DFT results

At the r2SCAN+SOC level, BaSrZn6In [P3m1] (remark: doubtful: the cell and its end members may not have kept one structure) shows a mixing enthalpy with respect to P-3m1 Sr2Zn6In and P-3m1 Ba2Zn6In of 5.559 meV/atom.